Compound	Symmetry	Case	Method	Remark	Result	experimental value
InIr2Nb2	P4/mbm	-	LAK	doubtful: it includes the strain energy of another functional's geometry	formation energy -0.5 eV per atom	-
ordered inverse spinel TiZn2O4	-	O vacancy (V_O), Wyckoff position 8d at (0.02, 0.26, 0.25)	DD-RSH-CAM	further charges may be stable	transition level above valence band (+2/0) 3.87 eV; transition level below conduction band (+2/0) 1.75 eV	-
zincblende Si0.5Ge0.5	-	P dopant on a Si site adjacent to an As dopant on a Si site (P_Si–As_Si), ordered alloy phase	HSE	As_Si–P_Si(+1) can rearrange into a lower defect; As_Si–P_Si can rearrange into a lower defect	net spin moment (charge +1) 1 μB	-
amorphous Hf25.7Y12.6O44.4N17.3	-	-	r²SCAN+rVV10	a learned potential made the glass	electronic dielectric constant 5.04; static dielectric constant 22.4	-
TiLi4O4	Cmcm	T = 300 K	r²SCAN	-	lattice thermal conductivity within one 100 nm grain (a) 6.9 W/(m K); lattice thermal conductivity within one 100 nm grain (b) 5.8 W/(m K); lattice thermal conductivity within one 100 nm grain (c) 8.2 W/(m K)	-
Sn2Ru2LaB	P4/mmm	-	r²SCAN	-	nearest neighbours (Ru–B) 2.14 Å; nearest neighbours (Ru–Sn) 2.70 Å; nearest neighbours (La–B) 3.06 Å	-
AuPdMg2	Fm-3m	-	r²SCAN	-	interband ε2 (0.5 eV) 28; interband ε2 (0.75 eV) 29; interband ε2 (1 eV) 22; interband ε2 (1.25 eV) 8.5; interband ε2 (1.5 eV) 4.3; interband ε2 (2 eV) 5.8	-
Cu9Mg2Y	P63/mmc	-	r²SCAN	-	mean phonon frequency (Y) 124 cm-1; mean phonon frequency (Mg) 208 cm-1; mean phonon frequency (Cu) 161 cm-1	-
Pt2CuSrO6	Cmmm	-	r²SCAN+U	-	largest atomic moment 0.59 μB; magnetisation 0.00 T; lead of parallel spins over the best other order -5 meV per magnetic atom	-
Cu3Y2RbS5	Cmcm	-	r²SCAN	-	nearest neighbours (Cu–S) 2.28 Å; nearest neighbours (Y–S) 2.67 Å; nearest neighbours (Rb–S) 3.31 Å	-
ordered Ba0.75Ca0.25S	P4/mmm	-	r²SCAN+rVV10	-	bulk over shear modulus 1.72; longitudinal sound speed 4.68 km/s; transverse sound speed 2.68 km/s; mean sound speed 2.97 km/s; Debye temperature 283 K; minimum lattice thermal conductivity 0.57 W/(m K)	-
Ga4Ir4Ni5	I4/m	-	r²SCAN	-	states at Fermi level with spin-orbit coupling 0.62 per eV per atom	-
ordered Cs0.75K0.25	P63/mmc	-	r²SCAN+rVV10	-	net magnetic moment 0.0 μB per atom	-
Fe2KCl6	P-1	-	r²SCAN+U+rVV10	-	energy above hull 61 meV/atom; density 2.58 g/cm³	-
LiNa2Br3	Immm	-	r²SCAN+rVV10	-	field gradient Vzz (Na) 0.075 ×10²¹ V/m²; field gradient's asymmetry (Na) 0.20; quadrupole coupling size (Na) 0.189 MHz; highest NQR line (Na) 0.095 MHz; field gradient Vzz (Li) 0.023 ×10²¹ V/m²; field gradient's asymmetry (Li) 0.85	-
PdFe5	Cmmm	-	r²SCAN+SOC	-	orbital moments (spins along b, Pd) 0.043 μB	-
Rb2UO4	I4/mmm	-	r²SCAN	-	mean phonon frequency (Rb) 86 cm-1; mean phonon frequency (U) 165 cm-1; mean phonon frequency (O) 336 cm-1	-
Ge3Se2Te	C2/c	-	r²SCAN	-	mean distance from the Ge site to its 6 nearest neighbours 2.881 Å	-
YB12(110)/Ni3B(011)	-	-	r²SCAN+rVV10	-	work of separation 5.31 J/m²; shortest distance across 1.99 Å; contact potential 0.69 eV	-
hexagonal Li3Sb	P63/mmc	neutral Sb interstitial, under +2.4% of biaxial strain in the (0001) plane, 24-atom cell	GGA-PBEsol	-	largest shift of a host atom 2.331 Å	-
ordered In0.5Ga0.5Se	P3m1	-	PBEsol+D3	-	calculated smallest direct gap 0.394 eV	-
AgAlGeSe2S2	C2	-	WC	-	volume 23 Å³ per atom	-
RbKSnBr4	I4mm	-	r²SCAN+rVV10	-	hole mass (in the ab plane) 0.10 m_e	-
Ga2Mn2Se5	P-3m1	-	DFT-LDA	not the ground state	density of states within about 0.2 eV of the Fermi level 0.285 states/eV per atom; largest spin moment on one atom 4.073 μB	-
Tl6SeI4	P4/mnc	-	revPBE+D3	-	formation energy -0.6 eV per atom	formation enthalpy -609.7 kJ/mol (298 K, EMF)
CaCu5Al2	Immm	-	r²SCAN	-	volume 16 Å³ per atom	-
Cs2YLuS4	P-3m1	-	HSE12	-	calculated band gap 3.4 eV	-
AlGaMgTe4	I-4	T = 600 K	r²SCAN+rVV10	-	frequency below which heat is carried (50%) 32 cm-1; frequency below which heat is carried (90%) 75 cm-1	-
γ-CaSO4	P6222	T = 600 K	r²SCAN	-	median speed (heat carriers) 3.3 km/s	-
Ag6Y5La	Cmmm	-	r²SCAN	-	formation energy -0.3 eV per atom	-
Ti3C2	Fddd	-	r²SCAN	-	states at the Fermi level 0.33 per eV per atom	-
VKRb2OF5	I4mm	Na dopant on a Rb site (Na_Rb), 1/6 substitution	r²SCAN	doubtful: the run may have ended in a false, metastable or unconverged electronic or spin state	net spin moment of the cell 1 μB; largest spin moment on one atom 0.761 μB	-